Simulation summary

According to r²SCAN+rVV10, Rb3CeY2S6 (space group C2/m) has a spacing between the uppermost valence band and the next one of like spin of 2.00 eV and a splitting between the highest spin-up and highest spin-down valence states of 1.97 eV.
According to r²SCAN+U+rVV10, MnRb2GeI6 (space group P1) has a spacing between the uppermost valence band and the next one of like spin of 0.08 eV.
According to r²SCAN+rVV10, K3Re2NCl10 (space group I4/mmm) has a spacing between the uppermost valence band and the next one of like spin of 0.00 eV.
According to r²SCAN+rVV10, NpLa2Tl3Te6 (space group C2/m) has a spacing between the uppermost valence band and the next one of like spin of 0.21 eV.